When trigonal Al$_2$Co$_8$MoW (No. 156) is calculated with PBEsol+DMFT, the long-time d-shell moment in the paramagnet (maximum over sites) is 0.381 Bohr magnetons, the instantaneous d-shell moment (maximum over sites) is 1.785 Bohr magnetons and the mass enhancement factor is 1.488. When Co2Ag3Ir3 (Amm2) is calculated with PBEsol+DMFT, the long-time d-shell moment in the paramagnet (maximum over sites) is 0.783 Bohr magnetons, the instantaneous d-shell moment (maximum over sites) is 1.644 Bohr magnetons and the mass enhancement factor is 1.645. When a (110)-oriented Heusler AlTiZr$_2$ surface (9.5 Å film) is calculated with PBEsol+DMFT, the long-time d-shell moment in the paramagnet (maximum over sites) is 1.057 Bohr magnetons, the instantaneous d-shell moment (maximum over sites) is 1.884 Bohr magnetons and the mass enhancement factor is 1.594. We ran PBEsol+DMFT on orthorhombic Ni$_3$CoMn$_2$ (No. 65) and found that its long-time d-shell moment in the paramagnet (maximum over sites) is 3.137 Bohr magnetons and its instantaneous d-shell moment (maximum over sites) is 3.398 Bohr magnetons. When neutral antisite In on the Cr sublattice (In$_{\mathrm{Cr}}$) in cubic Cr$_4$InAuS$_8$ (No. 216) (28-atom cell) is calculated with PBEsol+DMFT, the long-time d-shell moment in the paramagnet (maximum over sites) is 3.114 Bohr magnetons and the instantaneous d-shell moment (maximum over sites) is 3.319 Bohr magnetons. When tetragonal vanadium phosphide (No. 109) is calculated with PBEsol+DMFT, the long-time d-shell moment in the paramagnet (maximum over sites) is 0.030 Bohr magnetons, the instantaneous d-shell moment (maximum over sites) is 1.825 Bohr magnetons and the mass enhancement factor is 1.194. When ScPdAs (F-43m) (on the lattice of ScPdSb) is calculated with PBEsol+DMFT, the long-time d-shell moment in the paramagnet (maximum over sites) is 0.003 Bohr magnetons and the instantaneous d-shell moment (maximum over sites) is 0.757 Bohr magnetons. When rhombohedral InPtCoHf (No. 160) is calculated with PBEsol+DMFT, the long-time d-shell moment in the paramagnet (maximum over sites) is 1.282 Bohr magnetons and the instantaneous d-shell moment (maximum over sites) is 1.681 Bohr magnetons. When AgRh5Co6Al4 (Cm) is calculated with PBEsol+DMFT, the long-time d-shell moment in the paramagnet (maximum over sites) is 1.337 Bohr magnetons, the instantaneous d-shell moment (maximum over sites) is 1.800 Bohr magnetons and the mass enhancement factor is 2.862. When a (001)-oriented tetragonal AlMo$_4$S$_8$ surface (No. 119) (4.8 Å film) is calculated with PBEsol+DMFT, the long-time d-shell moment in the paramagnet (maximum over sites) is 0.205 Bohr magnetons, the instantaneous d-shell moment (maximum over sites) is 1.690 Bohr magnetons and the mass enhancement factor is 1.240. We ran PBEsol+DMFT on tetragonal iron oxyfluoride (No. 92) (remark: not the ground state) and found that its long-time d-shell moment in the paramagnet (maximum over sites) is 4.742 Bohr magnetons and its instantaneous d-shell moment (maximum over sites) is 4.766 Bohr magnetons. When orthorhombic Sn$_2$AuNi (No. 59) is calculated with PBEsol+DMFT, the long-time d-shell moment in the paramagnet (maximum over sites) is 0.034 Bohr magnetons, the instantaneous d-shell moment (maximum over sites) is 0.950 Bohr magnetons and the mass enhancement factor is 1.104. We ran PBEsol+DMFT on Zr4Ir2Co (R-3m) (-2% biaxial strain in the (0001) plane) and found that its long-time d-shell moment in the paramagnet (maximum over sites) is 0.595 Bohr magnetons, its instantaneous d-shell moment (maximum over sites) is 1.532 Bohr magnetons and its mass enhancement factor is 1.431. We ran PBEsol+DMFT on a (110)-oriented tetragonal ZnTaTi$_2$ surface (No. 123) (6.8 Å film) and found that its long-time d-shell moment in the paramagnet (maximum over sites) is 0.311 Bohr magnetons, its instantaneous d-shell moment (maximum over sites) is 1.718 Bohr magnetons and its mass enhancement factor is 1.177. We ran PBEsol+DMFT on Fe3CoPdNi (P4mm) and found that its long-time d-shell moment in the paramagnet (maximum over sites) is 2.577 Bohr magnetons and its instantaneous d-shell moment (maximum over sites) is 2.771 Bohr magnetons. We ran PBEsol+DMFT on tetragonal Ir$_2$FeHf$_3$ (No. 123) (+1.2% biaxial strain in the (001) plane) and found that its long-time d-shell moment in the paramagnet (maximum over sites) is 0.969 Bohr magnetons, its instantaneous d-shell moment (maximum over sites) is 1.867 Bohr magnetons and its mass enhancement factor is 1.906. When monoclinic PtSnTiSe$_6$ (No. 8) is calculated with PBEsol+DMFT, the long-time d-shell moment in the paramagnet (maximum over sites) is 0.056 Bohr magnetons and the instantaneous d-shell moment (maximum over sites) is 1.470 Bohr magnetons. We ran PBEsol+DMFT on trigonal NbZrHf$_2$S$_8$ (No. 156) and found that its long-time d-shell moment in the paramagnet (maximum over sites) is 0.269 Bohr magnetons and its instantaneous d-shell moment (maximum over sites) is 1.691 Bohr magnetons. We ran PBEsol+DMFT on the (110) surface of FeBi2F8 (C2/m) (11.5 Å film) and found that its long-time d-shell moment in the paramagnet (maximum over sites) is 3.922 Bohr magnetons and its instantaneous d-shell moment (maximum over sites) is 3.932 Bohr magnetons. When tetragonal GaNi$_2$CaSi (No. 107) is calculated with PBEsol+DMFT, the long-time d-shell moment in the paramagnet (maximum over sites) is 0.070 Bohr magnetons, the instantaneous d-shell moment (maximum over sites) is 0.971 Bohr magnetons and the mass enhancement factor is 1.189. We ran PBEsol+DMFT on a neutral O interstitial in VGa2O4 (Imma) (28-atom cell) and found that its long-time d-shell moment in the paramagnet (maximum over sites) is 2.897 Bohr magnetons and its instantaneous d-shell moment (maximum over sites) is 2.987 Bohr magnetons. When rammelsbergite (nickel diarsenide) is calculated with PBEsol+DMFT, the long-time d-shell moment in the paramagnet (maximum over sites) is 0.048 Bohr magnetons, the instantaneous d-shell moment (maximum over sites) is 1.030 Bohr magnetons and the mass enhancement factor is 1.107. We ran PBEsol+DMFT on PrFe2 (Fd-3m) and found that its long-time d-shell moment in the paramagnet (maximum over sites) is 1.127 Bohr magnetons, its instantaneous d-shell moment (maximum over sites) is 2.052 Bohr magnetons and its mass enhancement factor is 2.483. We ran PBEsol+DMFT on trigonal In$_2$Cu$_3$Ni (No. 164) (-1.2% biaxial strain in the (10-10) plane) and found that its long-time d-shell moment in the paramagnet (maximum over sites) is 0.054 Bohr magnetons, its instantaneous d-shell moment (maximum over sites) is 0.941 Bohr magnetons and its mass enhancement factor is 1.141. We ran PBEsol+DMFT on orthorhombic MnLaSi$_2$ (No. 63) and found that its long-time d-shell moment in the paramagnet (maximum over sites) is 3.027 Bohr magnetons and its instantaneous d-shell moment (maximum over sites) is 3.308 Bohr magnetons. When orthorhombic RuGeO$_4$ (No. 65) is calculated with PBEsol+DMFT, the long-time d-shell moment in the paramagnet (maximum over sites) is 1.700 Bohr magnetons and the instantaneous d-shell moment (maximum over sites) is 2.059 Bohr magnetons. We ran PBEsol+DMFT on tetragonal GaAlMn$_2$ (No. 123) and found that its long-time d-shell moment in the paramagnet (maximum over sites) is 2.637 Bohr magnetons and its instantaneous d-shell moment (maximum over sites) is 3.026 Bohr magnetons. We ran PBEsol+DMFT on a (001)-oriented monoclinic Pd$_2$Pt$_3$Fe$_4$ surface (No. 12) (15.3 Å film) and found that its long-time d-shell moment in the paramagnet (maximum over sites) is 3.006 Bohr magnetons and its instantaneous d-shell moment (maximum over sites) is 3.115 Bohr magnetons. When Ta2RhAuCo2Cd2 (P-4m2) is calculated with PBEsol+DMFT, the long-time d-shell moment in the paramagnet (maximum over sites) is 0.803 Bohr magnetons, the instantaneous d-shell moment (maximum over sites) is 1.544 Bohr magnetons and the mass enhancement factor is 1.908. When a (110)-oriented triclinic HgMnK$_2$Cl$_6$ surface (No. 2) (10.8 Å film) is calculated with PBEsol+DMFT (remark: not the ground state), the long-time d-shell moment in the paramagnet (maximum over sites) is 4.870 Bohr magnetons and the instantaneous d-shell moment (maximum over sites) is 4.883 Bohr magnetons. We ran PBEsol+DMFT on a Hf dopant on a Zr site (Hf$_{\mathrm{Zr}}$) (site 1 of 2) in tetragonal TiZr$_3$N$_4$ (No. 139) (8.33% Hf) and found that its long-time d-shell moment in the paramagnet (maximum over sites) is 0.162 Bohr magnetons and its instantaneous d-shell moment (maximum over sites) is 1.449 Bohr magnetons. When trigonal CrTa$_2$Hf$_3$N$_6$ (No. 156) is calculated with PBEsol+DMFT, the long-time d-shell moment in the paramagnet (maximum over sites) is 2.457 Bohr magnetons and the instantaneous d-shell moment (maximum over sites) is 2.938 Bohr magnetons.